orthorhombic HfSnS<sub>3</sub> (Cmc2<sub>1</sub>, No. 36) was studied in r2SCAN+rVV10, where its magnetic moment equals 0.00 μB per formula unit.

Within r2SCAN, A-site-ordered perovskite calcium copper ruthenate is found to have a magnetic moment of 5.0 μB/formula unit.